Simulation summary

Task: estimate the r2SCAN+rVV10 result for a V3Sb(110) [Pm-3n]/Ti3InN(110) [Pm-3m] junction.
Answer: work of separation 4.65 J/m², shortest distance across 2.21 Å and contact potential 0.344 eV

Q: What does r2SCAN shifted to the HSE06 gap give for ZnBe2Se3 (Cc, #9)?
A: The onset of direct absorption at 1 per μm is 4.10 eV, the calculated onset above band gap is 0.57 eV, the onset of direct absorption at 10 per μm is 4.67 eV, the direct absorption at 589 nm is 0.00 per μm and the efficiency of an ideal solar cell 0.5 μm thick by direct absorption is 0.0 %.

Task: estimate the r²SCAN result for FeNi2Al4 (R-3m, #166) (remark: With all its spins parallel, the crystal lies 59 meV per spin above this order in r2SCAN, which is far more than in the model. So its spins don't follow the model, and none of these values can be relied on).
Answer: Curie Weiss temperature -197 K

Task: estimate the r2SCAN+rVV10 with HSE06 band edges result for the BaAgSb(11-20) [P6_3/mmc]/Sr3P4(100) [Fdd2] interface.
Answer: valence offset (film less substrate) 1.60 eV and conduction offset (film less substrate) 0.45 eV

Task: estimate the r²SCAN result for MgIrGa4 (Pmma, #51).
Answer: bulk modulus 97 GPa

Task: estimate the r2SCAN + SOC result for holes in RbNbB2O6 (Pmn2_1, #31).
Answer: highest power factor over relaxation time (300 K) 20 ×10¹⁰ W/(m K² s), highest power factor over relaxation time (600 K) 31 ×10¹⁰ W/(m K² s) and highest power factor over relaxation time (900 K) 36 ×10¹⁰ W/(m K² s)

Task: estimate the r²SCAN result for barium zinc oxide (BaZnO2) (P3_121, #152) (remark: without LO-TO splitting).
Answer: highest zone-center phonon 628 cm⁻¹

Q: What does r2SCAN+U give for FeCO3 (C2/c) (at 300 K)?
A: The frequency below which heat is carried in 100 nm grains (50%) is 119 cm-1 and the frequency below which heat is carried in 100 nm grains (90%) is 237 cm-1.

Task: estimate the r2SCAN+rVV10 result for KCaIBr2 (Cmcm, #63).
Answer: field gradient Vzz (K) 0.30 ×10²¹ V/m², field gradient's asymmetry (K) 0.70, quadrupole coupling size (K) 0.442 MHz, highest NQR line (K) 0.239 MHz, field gradient Vzz (Ca) -0.75 ×10²¹ V/m² and field gradient's asymmetry (Ca) 0.39

Q: What does r²SCAN give for Hf5NbRh4 (P4/mmm, #123)?
A: The mean Bader charge (Hf) is 1.40 e, the mean Bader charge (Nb) is -0.53 e and the mean Bader charge (Rh) is -1.61 e.

Task: estimate the r²SCAN result for YbCo3P2 (Pmmn, #59).
Answer: mean Bader basin volume (Yb) 13.3 Å³, mean Bader basin volume (Co) 11.1 Å³ and mean Bader basin volume (P) 14.9 Å³

Task: estimate the r²SCAN result for Ca4Ga3Si (Pmm2, #25).
Answer: elastic constant (C11) 90.3 GPa, elastic constant (C12) 25.5 GPa, elastic constant (C13) 28.7 GPa, elastic constant (C22) 62.3 GPa, elastic constant (C23) 31.1 GPa and elastic constant (C33) 77.4 GPa